DFT results

formula; symmetry; system; method; remark; result
orthorhombic ZnTa2O6; -; hole transport; r2SCAN + spin-orbit coupling; -; "Seebeck coefficient S at T = 300 K and doping concentration 1e+18 cm⁻³ 651 μV K⁻¹; Seebeck coefficient S at T = 300 K and doping concentration 1e+19 cm⁻³ 453 μV K⁻¹; Seebeck coefficient S at T = 300 K and doping concentration 1e+20 cm⁻³ 260 μV K⁻¹; Seebeck coefficient S at T = 300 K and doping concentration 1e+21 cm⁻³ 107 μV K⁻¹"
MgHgSe2; R3m; holes; HSE06 + spin-orbit coupling; -; "Seebeck coefficient S at T = 300 K and doping concentration 1e+18 cm⁻³ 437 μV K⁻¹; Seebeck coefficient S at T = 300 K and doping concentration 1e+19 cm⁻³ 250 μV K⁻¹; Seebeck coefficient S at T = 300 K and doping concentration 1e+20 cm⁻³ 118 μV K⁻¹; Seebeck coefficient S at T = 300 K and doping concentration 1e+21 cm⁻³ 39 μV K⁻¹"
tetragonal Cu6TaNbS8; No. 115; hole transport; HSE06 + spin-orbit coupling; -; "Seebeck coefficient S at T = 300 K and doping concentration 1e+18 cm⁻³ 576 μV K⁻¹; Seebeck coefficient S at T = 300 K and doping concentration 1e+19 cm⁻³ 381 μV K⁻¹; Seebeck coefficient S at T = 300 K and doping concentration 1e+20 cm⁻³ 205 μV K⁻¹; Seebeck coefficient S at T = 300 K and doping concentration 1e+21 cm⁻³ 76 μV K⁻¹"
GaAl3N4; Cm; electrons; HSE06 + spin-orbit coupling; -; "Seebeck coefficient S at T = 300 K and doping concentration 1e+18 cm⁻³ -332 μV K⁻¹; Seebeck coefficient S at T = 300 K and doping concentration 1e+19 cm⁻³ -151 μV K⁻¹; Seebeck coefficient S at T = 300 K and doping concentration 1e+20 cm⁻³ -41 μV K⁻¹"
triclinic MgNb4O10; No. 1; conduction-band electrons; r2SCAN + spin-orbit coupling; The undoped crystal's own electrons and holes change the coefficient by 10 μV/K or more up to 10¹⁹ per cm³ at 600 K and up to 10²⁰ at 900 K, and the second set's often at heavier doping and lower temperature too. Those values hang on the gap, and on giving electrons and holes the same relaxation time. r2SCAN usually makes a gap too narrow. HSE06 gives these bands a gap of 1.26 eV; "Seebeck coefficient S at T = 300 K and doping concentration 1e+18 cm⁻³ -604 μV K⁻¹; Seebeck coefficient S at T = 300 K and doping concentration 1e+19 cm⁻³ -406 μV K⁻¹; Seebeck coefficient S at T = 300 K and doping concentration 1e+20 cm⁻³ -215 μV K⁻¹; Seebeck coefficient S at T = 300 K and doping concentration 1e+21 cm⁻³ -62 μV K⁻¹"
CdAs2; I4122; electrons; r2SCAN + spin-orbit coupling; The undoped crystal's own electrons and holes change the coefficient by 10 μV/K or more up to 10¹⁸ per cm³ at 900 K, and the second set's often at heavier doping and lower temperature too. Those values hang on the gap, and on giving electrons and holes the same relaxation time. r2SCAN usually makes a gap too narrow. HSE06 gives these bands a gap of 0.93 eV; "Seebeck coefficient S at T = 300 K and doping concentration 1e+18 cm⁻³ -348 μV K⁻¹; Seebeck coefficient S at T = 300 K and doping concentration 1e+19 cm⁻³ -172 μV K⁻¹; Seebeck coefficient S at T = 300 K and doping concentration 1e+20 cm⁻³ -59 μV K⁻¹"
orthorhombic Cu3TaSe2S2; No. 35; hole transport; r2SCAN + spin-orbit coupling; -; "Seebeck coefficient S at T = 300 K and doping concentration 1e+18 cm⁻³ 546 μV K⁻¹; Seebeck coefficient S at T = 300 K and doping concentration 1e+19 cm⁻³ 354 μV K⁻¹; Seebeck coefficient S at T = 300 K and doping concentration 1e+20 cm⁻³ 189 μV K⁻¹; Seebeck coefficient S at T = 300 K and doping concentration 1e+21 cm⁻³ 72 μV K⁻¹"
laurionite-type Pb(OH)I; -; hole transport; r2SCAN + spin-orbit coupling; -; "Seebeck coefficient S at T = 300 K and doping concentration 1e+18 cm⁻³ 608 μV K⁻¹; Seebeck coefficient S at T = 300 K and doping concentration 1e+19 cm⁻³ 411 μV K⁻¹; Seebeck coefficient S at T = 300 K and doping concentration 1e+20 cm⁻³ 223 μV K⁻¹; Seebeck coefficient S at T = 300 K and doping concentration 1e+21 cm⁻³ 90 μV K⁻¹"
tetragonal YScO2S; No. 99; hole transport; r2SCAN + spin-orbit coupling; -; "Seebeck coefficient S at T = 300 K and doping concentration 1e+18 cm⁻³ 648 μV K⁻¹; Seebeck coefficient S at T = 300 K and doping concentration 1e+19 cm⁻³ 452 μV K⁻¹; Seebeck coefficient S at T = 300 K and doping concentration 1e+20 cm⁻³ 272 μV K⁻¹; Seebeck coefficient S at T = 300 K and doping concentration 1e+21 cm⁻³ 128 μV K⁻¹"
orthorhombic PbZrO3; No. 38; hole transport; r2SCAN + spin-orbit coupling; -; "Seebeck coefficient S at T = 300 K and doping concentration 1e+18 cm⁻³ 450 μV K⁻¹; Seebeck coefficient S at T = 300 K and doping concentration 1e+19 cm⁻³ 256 μV K⁻¹; Seebeck coefficient S at T = 300 K and doping concentration 1e+20 cm⁻³ 95 μV K⁻¹; Seebeck coefficient S at T = 300 K and doping concentration 1e+21 cm⁻³ 73 μV K⁻¹"
orthorhombic Sr2SnS4; No. 40; conduction-band electrons; HSE06 + spin-orbit coupling; -; "Seebeck coefficient S at T = 300 K and doping concentration 1e+18 cm⁻³ -389 μV K⁻¹; Seebeck coefficient S at T = 300 K and doping concentration 1e+19 cm⁻³ -200 μV K⁻¹; Seebeck coefficient S at T = 300 K and doping concentration 1e+20 cm⁻³ -64 μV K⁻¹; Seebeck coefficient S at T = 300 K and doping concentration 1e+21 cm⁻³ -22 μV K⁻¹"
tetragonal BaPd2As2; No. 123; conduction-band electrons; r2SCAN + spin-orbit coupling; The undoped crystal's own electrons and holes change the coefficient by 10 μV/K or more up to 10²¹ per cm³ at 300 K, up to 10²¹ at 600 K and up to 10²¹ at 900 K, and the second set's often at heavier doping and lower temperature too. Those values hang on the overlap, and on giving electrons and holes the same relaxation time. r2SCAN can close a real gap; "Seebeck coefficient S at T = 300 K and doping concentration 1e+18 cm⁻³ -8 μV K⁻¹; Seebeck coefficient S at T = 300 K and doping concentration 1e+19 cm⁻³ -8 μV K⁻¹; Seebeck coefficient S at T = 300 K and doping concentration 1e+20 cm⁻³ -7 μV K⁻¹; Seebeck coefficient S at T = 300 K and doping concentration 1e+21 cm⁻³ -3 μV K⁻¹"
Ca4SnSe5; C2/m; electrons; HSE06 + spin-orbit coupling; -; "Seebeck coefficient S at T = 300 K and doping concentration 1e+18 cm⁻³ -490 μV K⁻¹; Seebeck coefficient S at T = 300 K and doping concentration 1e+19 cm⁻³ -297 μV K⁻¹; Seebeck coefficient S at T = 300 K and doping concentration 1e+20 cm⁻³ -125 μV K⁻¹; Seebeck coefficient S at T = 300 K and doping concentration 1e+21 cm⁻³ -39 μV K⁻¹"
tetragonal SrV2F12; No. 115; conduction-band electrons; r2SCAN + spin-orbit coupling; The electrons are so heavy that they may hop rather than move in bands, which the calculation assumes; "Seebeck coefficient S at T = 300 K and doping concentration 1e+18 cm⁻³ -738 μV K⁻¹; Seebeck coefficient S at T = 300 K and doping concentration 1e+19 cm⁻³ -540 μV K⁻¹; Seebeck coefficient S at T = 300 K and doping concentration 1e+20 cm⁻³ -342 μV K⁻¹; Seebeck coefficient S at T = 300 K and doping concentration 1e+21 cm⁻³ -157 μV K⁻¹"
rhombohedral Bi3ScS6; No. 148; hole transport; r2SCAN + spin-orbit coupling; The undoped crystal's own electrons and holes change the coefficient by 10 μV/K or more up to 10¹⁸ per cm³ at 900 K, and the second set's often at heavier doping and lower temperature too. Those values hang on the gap, and on giving electrons and holes the same relaxation time. r2SCAN usually makes a gap too narrow. HSE06 gives these bands a gap of 1.78 eV; "Seebeck coefficient S at T = 300 K and doping concentration 1e+18 cm⁻³ 683 μV K⁻¹; Seebeck coefficient S at T = 300 K and doping concentration 1e+19 cm⁻³ 485 μV K⁻¹; Seebeck coefficient S at T = 300 K and doping concentration 1e+20 cm⁻³ 288 μV K⁻¹; Seebeck coefficient S at T = 300 K and doping concentration 1e+21 cm⁻³ 97 μV K⁻¹"
cubic YbPo; No. 225; hole transport; r2SCAN + spin-orbit coupling; "The undoped crystal's own electrons and holes change the coefficient by 10 μV/K or more up to 10²¹ per cm³ at 300 K, up to 10²¹ at 600 K and up to 10²¹ at 900 K, and the second set's often at heavier doping and lower temperature too. Those values, of which some even have their sign reversed, hang on the overlap, and on giving electrons and holes the same relaxation time. r2SCAN can close a real gap. HSE06 gives these bands a gap of 0.45 eV; The holes are so heavy that they may hop rather than move in bands, which the calculation assumes"; "Seebeck coefficient S at T = 300 K and doping concentration 1e+18 cm⁻³ -72 μV K⁻¹; Seebeck coefficient S at T = 300 K and doping concentration 1e+19 cm⁻³ -73 μV K⁻¹; Seebeck coefficient S at T = 300 K and doping concentration 1e+20 cm⁻³ -74 μV K⁻¹; Seebeck coefficient S at T = 300 K and doping concentration 1e+21 cm⁻³ -79 μV K⁻¹"
orthorhombic La2CuAlS5; No. 36; conduction-band electrons; r2SCAN + spin-orbit coupling; -; "Seebeck coefficient S at T = 300 K and doping concentration 1e+18 cm⁻³ -485 μV K⁻¹; Seebeck coefficient S at T = 300 K and doping concentration 1e+19 cm⁻³ -290 μV K⁻¹; Seebeck coefficient S at T = 300 K and doping concentration 1e+20 cm⁻³ -117 μV K⁻¹; Seebeck coefficient S at T = 300 K and doping concentration 1e+21 cm⁻³ -25 μV K⁻¹"
tetragonal Cu4CdZnSn2S8; No. 111; hole transport; r2SCAN + spin-orbit coupling; The undoped crystal's own electrons and holes change the coefficient by 10 μV/K or more up to 10¹⁹ per cm³ at 600 K and up to 10²⁰ at 900 K, and the second set's often at heavier doping and lower temperature too. Those values, of which some even have their sign reversed, hang on the gap, and on giving electrons and holes the same relaxation time. r2SCAN usually makes a gap too narrow. HSE06 gives these bands a gap of 1.13 eV; "Seebeck coefficient S at T = 300 K and doping concentration 1e+18 cm⁻³ 576 μV K⁻¹; Seebeck coefficient S at T = 300 K and doping concentration 1e+19 cm⁻³ 385 μV K⁻¹; Seebeck coefficient S at T = 300 K and doping concentration 1e+20 cm⁻³ 208 μV K⁻¹; Seebeck coefficient S at T = 300 K and doping concentration 1e+21 cm⁻³ 68 μV K⁻¹"
double perovskite Ba2YBiO6; Fm-3m; electrons; HSE06 + spin-orbit coupling; -; "Seebeck coefficient S at T = 300 K and doping concentration 1e+18 cm⁻³ -511 μV K⁻¹; Seebeck coefficient S at T = 300 K and doping concentration 1e+19 cm⁻³ -316 μV K⁻¹; Seebeck coefficient S at T = 300 K and doping concentration 1e+20 cm⁻³ -140 μV K⁻¹; Seebeck coefficient S at T = 300 K and doping concentration 1e+21 cm⁻³ -37 μV K⁻¹"
orthorhombic LiBiO2; No. 72; hole transport; HSE06 + spin-orbit coupling; -; "Seebeck coefficient S at T = 300 K and doping concentration 1e+18 cm⁻³ 607 μV K⁻¹; Seebeck coefficient S at T = 300 K and doping concentration 1e+19 cm⁻³ 409 μV K⁻¹; Seebeck coefficient S at T = 300 K and doping concentration 1e+20 cm⁻³ 211 μV K⁻¹; Seebeck coefficient S at T = 300 K and doping concentration 1e+21 cm⁻³ 37 μV K⁻¹"
monoclinic Zn(HSeO3)2·2H2O; No. 14; conduction-band electrons; r2SCAN + spin-orbit coupling; -; "Seebeck coefficient S at T = 300 K and doping concentration 1e+18 cm⁻³ -621 μV K⁻¹; Seebeck coefficient S at T = 300 K and doping concentration 1e+19 cm⁻³ -424 μV K⁻¹; Seebeck coefficient S at T = 300 K and doping concentration 1e+20 cm⁻³ -233 μV K⁻¹; Seebeck coefficient S at T = 300 K and doping concentration 1e+21 cm⁻³ -90 μV K⁻¹"
cubic ScRh3C; No. 221; conduction-band electrons; r2SCAN + spin-orbit coupling; The undoped crystal's own electrons and holes change the coefficient by 10 μV/K or more up to 10²¹ per cm³ at 300 K, up to 10²¹ at 600 K and up to 10²¹ at 900 K, and the second set's often at heavier doping and lower temperature too. Those values, of which some even have their sign reversed, hang on the overlap, and on giving electrons and holes the same relaxation time. r2SCAN can close a real gap. HSE06 gives these bands no gap; "Seebeck coefficient S at T = 300 K and doping concentration 1e+18 cm⁻³ 2 μV K⁻¹; Seebeck coefficient S at T = 300 K and doping concentration 1e+19 cm⁻³ -1 μV K⁻¹; Seebeck coefficient S at T = 300 K and doping concentration 1e+20 cm⁻³ -19 μV K⁻¹; Seebeck coefficient S at T = 300 K and doping concentration 1e+21 cm⁻³ -34 μV K⁻¹"
hexagonal CsDyS2; No. 194; conduction-band electrons; HSE; -; "Seebeck coefficient S at T = 300 K and doping concentration 1e+18 cm⁻³ -511 μV K⁻¹; Seebeck coefficient S at T = 300 K and doping concentration 1e+19 cm⁻³ -315 μV K⁻¹; Seebeck coefficient S at T = 300 K and doping concentration 1e+20 cm⁻³ -138 μV K⁻¹; Seebeck coefficient S at T = 300 K and doping concentration 1e+21 cm⁻³ -32 μV K⁻¹"
monoclinic Au2SeS; No. 8; hole transport; HSE06 + spin-orbit coupling; -; "Seebeck coefficient S at T = 300 K and doping concentration 1e+18 cm⁻³ 484 μV K⁻¹; Seebeck coefficient S at T = 300 K and doping concentration 1e+19 cm⁻³ 292 μV K⁻¹; Seebeck coefficient S at T = 300 K and doping concentration 1e+20 cm⁻³ 133 μV K⁻¹; Seebeck coefficient S at T = 300 K and doping concentration 1e+21 cm⁻³ 39 μV K⁻¹"
gamma-Ca2SiO4; No. 62; conduction-band electrons; r2SCAN + spin-orbit coupling; -; "Seebeck coefficient S at T = 300 K and doping concentration 1e+18 cm⁻³ -425 μV K⁻¹; Seebeck coefficient S at T = 300 K and doping concentration 1e+19 cm⁻³ -232 μV K⁻¹; Seebeck coefficient S at T = 300 K and doping concentration 1e+20 cm⁻³ -78 μV K⁻¹"
chalcopyrite AgInSe2; No. 122; hole transport; r2SCAN + spin-orbit coupling; The undoped crystal's own electrons and holes change the coefficient by 10 μV/K or more up to 10¹⁸ per cm³ at 600 K and up to 10¹⁹ at 900 K, and the second set's often at heavier doping and lower temperature too. Those values, of which some even have their sign reversed, hang on the gap, and on giving electrons and holes the same relaxation time. r2SCAN usually makes a gap too narrow. HSE06 gives these bands a gap of 0.90 eV; "Seebeck coefficient S at T = 300 K and doping concentration 1e+18 cm⁻³ 428 μV K⁻¹; Seebeck coefficient S at T = 300 K and doping concentration 1e+19 cm⁻³ 247 μV K⁻¹; Seebeck coefficient S at T = 300 K and doping concentration 1e+20 cm⁻³ 124 μV K⁻¹; Seebeck coefficient S at T = 300 K and doping concentration 1e+21 cm⁻³ 56 μV K⁻¹"
monoclinic YSiF7; No. 4; hole transport; r2SCAN + spin-orbit coupling; The holes are so heavy that they may hop rather than move in bands, which the calculation assumes; "Seebeck coefficient S at T = 300 K and doping concentration 1e+18 cm⁻³ 839 μV K⁻¹; Seebeck coefficient S at T = 300 K and doping concentration 1e+19 cm⁻³ 641 μV K⁻¹; Seebeck coefficient S at T = 300 K and doping concentration 1e+20 cm⁻³ 442 μV K⁻¹; Seebeck coefficient S at T = 300 K and doping concentration 1e+21 cm⁻³ 244 μV K⁻¹"
rhombohedral GaZr2(PO4)3; No. 167; hole transport; r2SCAN + spin-orbit coupling; The holes are so heavy that they may hop rather than move in bands, which the calculation assumes; "Seebeck coefficient S at T = 300 K and doping concentration 1e+18 cm⁻³ 718 μV K⁻¹; Seebeck coefficient S at T = 300 K and doping concentration 1e+19 cm⁻³ 520 μV K⁻¹; Seebeck coefficient S at T = 300 K and doping concentration 1e+20 cm⁻³ 323 μV K⁻¹; Seebeck coefficient S at T = 300 K and doping concentration 1e+21 cm⁻³ 132 μV K⁻¹"
Li5AlS4; P21/m; electrons; HSE06 + spin-orbit coupling; -; "Seebeck coefficient S at T = 300 K and doping concentration 1e+18 cm⁻³ -433 μV K⁻¹; Seebeck coefficient S at T = 300 K and doping concentration 1e+19 cm⁻³ -244 μV K⁻¹; Seebeck coefficient S at T = 300 K and doping concentration 1e+20 cm⁻³ -114 μV K⁻¹; Seebeck coefficient S at T = 300 K and doping concentration 1e+21 cm⁻³ -36 μV K⁻¹"
TmBi2O4Cl; P4/mmm; electrons; HSE; -; "Seebeck coefficient S at T = 300 K and doping concentration 1e+18 cm⁻³ -334 μV K⁻¹; Seebeck coefficient S at T = 300 K and doping concentration 1e+19 cm⁻³ -152 μV K⁻¹; Seebeck coefficient S at T = 300 K and doping concentration 1e+20 cm⁻³ -42 μV K⁻¹"
monoclinic Bi14O16(SeO4)5; No. 5; conduction-band electrons; r2SCAN + spin-orbit coupling; -; "Seebeck coefficient S at T = 300 K and doping concentration 1e+18 cm⁻³ -509 μV K⁻¹; Seebeck coefficient S at T = 300 K and doping concentration 1e+19 cm⁻³ -311 μV K⁻¹; Seebeck coefficient S at T = 300 K and doping concentration 1e+20 cm⁻³ -123 μV K⁻¹; Seebeck coefficient S at T = 300 K and doping concentration 1e+21 cm⁻³ -17 μV K⁻¹"
CdZn3S4; P-43m; electrons; r2SCAN + spin-orbit coupling; -; "Seebeck coefficient S at T = 300 K and doping concentration 1e+18 cm⁻³ -281 μV K⁻¹; Seebeck coefficient S at T = 300 K and doping concentration 1e+19 cm⁻³ -112 μV K⁻¹; Seebeck coefficient S at T = 300 K and doping concentration 1e+20 cm⁻³ -30 μV K⁻¹"